First-principles data

compound, symmetry, system, functional, remark, result
Ba₂N₂Zn, "I4/mmm, no. 139", Pm-on-Ba substitution, HSE06 hybrid DFT, further charges may be stable; 4f levels left out, donor level (+1/0) above Ev 1.26 eV; donor ionization energy (+1/0) 0.01 eV
B₂Mg₃MnO₈, "C2/m, no. 12", -, r²SCAN+U, -, F_vib(50 K) 96 meV atom⁻¹; F_vib(100 K) 96 meV atom⁻¹; F_vib(200 K) 92 meV atom⁻¹; F_vib(298 K) 82 meV atom⁻¹; F_vib(600 K) 21 meV atom⁻¹; F_vib(1000 K) -111 meV atom⁻¹
magnesium tellurite (MgTeO₃), "Cmc2₁, no. 36", -, r²SCAN+rVV10, -, magnetic moment 0.00 Bohr magnetons per atom
Ir₅RhSi₄, "C2/m, no. 12", under biaxial strain of +1.2% in the (001) plane, r2SCAN meta-GGA, -, lowest zone-center optical phonon frequency (negative if imaginary) 77.29 cm^-1